[r2SCAN+rVV10] Mg2 Te3 Zn1 (Cc, no. 9): crystal density = 4.35 g/cm³, signed distance to the hull of all other phases (positive above) = 14 meV per atom, cohesive energy Ec = 2.97 eV per atom
[DFT-r2SCAN] Ga1 Ni1 Pt1 Ti1 (F-43m, no. 216): crystal density = 11.1 g/cm³
[DFT-r2SCAN] As2 Cu2 Mn1 O8 Zn1 (C2/m, no. 12): crystal density = 5.50 g/cm³, signed distance to the hull of all other phases (positive above) = 85 meV per atom, cohesive energy Ec = 4.21 eV per atom
[DFT-r2SCAN] C3 Os1 Ta4 (P6_3/mmc, no. 194): crystal density = 15.77 g/cm³, signed distance to the hull of all other phases (positive above) = 69 meV per atom, cohesive energy Ec = 8.41 eV per atom, N(EF) = 0.44 per eV per atom
[DFT-PBEsol] Fe3 Si1 U2 (P6_3/mmc, no. 194): crystal density = 13.67 g/cm³, mean NN distance = 2.467 Å, a-axis lattice constant = 5.074 Å, unit cell dimension c = 7.320 Å, mean distance between the silicon site and the 6 closest atoms = 2.351 Å [experimental value: a = 5.145, c = 7.717 Å (MgZn2 type)]
[DFT-PBEsol] Cu1 O3 Se1 (P2_1/m, no. 11): crystal density = 5.638 g/cm³, mean NN distance = 1.874 Å, a-axis lattice constant = 5.063 Å, cell length b = 7.360 Å, unit cell dimension c = 6.100 Å, cell angle beta (conventional cell) = 99.12 deg
[r2SCAN+rVV10] glassy Ta–Bi–O (23.3 at.% Ta, 7.4 at.% Bi and 69.3 at.% O) (remark: a learned potential made the glass): volumetric mass density = 7.77 g/cm³
[DFT-r2SCAN] WFeC (Pnma): crystal density = 13.41 g/cm³, cohesive energy Ec = 6.53 eV per atom, N(EF) = 0.40 per eV per atom
[DFT-r2SCAN] C1 Ca3 Se1 (Pnma, no. 62): crystal density = 2.95 g/cm³, signed distance to the hull of all other phases (positive above) = 243 meV per atom, cohesive energy Ec = 4.06 eV per atom
[DFT-r2SCAN] C1 Cu1 Sr1 (P1, no. 1): crystal density = 5.08 g/cm³, signed distance to the hull of all other phases (positive above) = 39 meV per atom, cohesive energy Ec = 4.52 eV per atom, N(EF) = 0.19 per eV per atom
[r2SCAN+rVV10] Cl2 F5 Np1 (P-1, no. 2): crystal density = 4.44 g/cm³
[DFT-r2SCAN] Ag1 Au4 Sc5 (P4/mmm, no. 123): crystal density = 9.515 g/cm³, mean NN distance = 2.925 Å, a-axis lattice constant = 3.403 Å, unit cell dimension c = 16.89 Å, mean distance between the silver site and the 8 closest atoms = 2.968 Å
[r2SCAN+rVV10] AlSbSe3 (Cmc21): crystal density = 4.65 g/cm³, signed distance to the hull of all other phases (positive above) = 32 meV per atom, cohesive energy Ec = 3.54 eV per atom
[r2SCAN+rVV10] glassy Zr–Y–O (19.8 at.% Zr, 16.2 at.% Y and 64 at.% O) (remark: a learned potential made the glass): mass per unit volume = 5.346 g/cm³, tensile modulus = 133.970 GPa, average cation coordination number = 6.514, mean bond length ⟨d⟩ = 2.212 Å, ΔEf = -3.751 eV per atom
[DFT-r2SCAN] YIn2Ga2Sb5 (Immm): crystal density = 6.529 g/cm³, mean NN distance = 2.927 Å, a-axis lattice constant = 4.174 Å, cell length b = 6.076 Å, unit cell dimension c = 21.39 Å, mean distance between the antimony site and the 6 closest atoms = 3.007 Å
[DFT-r2SCAN] Cd2SnS3 (Immm): crystal density = 5.609 g/cm³, mean NN distance = 2.727 Å, a-axis lattice constant = 3.927 Å, cell length b = 5.652 Å, unit cell dimension c = 11.73 Å, mean distance between the cadmium site and the 6 closest atoms = 2.763 Å
[r2SCAN+rVV10] In5AsSe6 (C2): crystal density = 5.37 g/cm³, signed distance to the hull of all other phases (positive above) = 15 meV per atom, cohesive energy Ec = 3.32 eV per atom
[r2SCAN+rVV10] La1 O8 Tl1 W2 (I-4, no. 82): crystal density = 7.66 g/cm³, cohesive energy Ec = 6.41 eV per atom
[DFT-r2SCAN] melt-quenched amorphous MoNiW (atomic ratio Mo:Ni:W = 46:27:27) (remark: a learned potential made the glass): volumetric mass density = 12.5 g/cm³
[DFT-r2SCAN] Ga1 S1 Te1 Tl1 (Fmmm, no. 69): crystal density = 6.32 g/cm³, signed distance to the hull of all other phases (positive above) = 48 meV per atom, cohesive energy Ec = 3.11 eV per atom
[DFT-r2SCAN] As1 Pt1 Y1 (P6_3/mmc, no. 194): crystal density = 9.84 g/cm³, signed distance to the hull of all other phases (positive above) = -28 meV per atom, cohesive energy Ec = 5.60 eV per atom, N(EF) = 0.23 per eV per atom
[r2SCAN+rVV10] CsAcO2 (R-3m): crystal density = 7.23 g/cm³, signed distance to the hull of all other phases (positive above) = -64 meV per atom, cohesive energy Ec = 5.38 eV per atom
[r2SCAN+rVV10] amorphous Zr57Hf43 oxide (remark: a learned potential made the glass): mass per unit volume = 7.271 g/cm³, tensile modulus = 142.158 GPa, average cation coordination number = 6.560, mean bond length ⟨d⟩ = 2.127 Å, ΔEf = -3.683 eV per atom
[r2SCAN+rVV10] PtAlCrSe4 (P-4m2): crystal density = 6.18 g/cm³, signed distance to the hull of all other phases (positive above) = 314 meV per atom, cohesive energy Ec = 3.97 eV per atom, N(EF) = 0.43 per eV per atom